Simulation summary

Crystal  Symmetry  Method  Result
InGaSe2  I222, #23  vdW-DF  conventional cell volume 469.0 Å³; number of atoms in the cell 16; volume per atom 29.31 Å³
Ti3CO  P3m1, #156  r2SCAN meta-GGA  conventional cell volume (5 atoms) 57.95 Å³
Zn4S2SeTe  R3m, #160  LDA+U  conventional cell volume (hexagonal axes) 503.1 Å³; number of atoms in the cell 24; volume per atom 20.96 Å³
Ba6AgIn3  Amm2, #38  r2SCAN+rVV10  conventional cell volume 849.6 Å³; number of formula units Z 2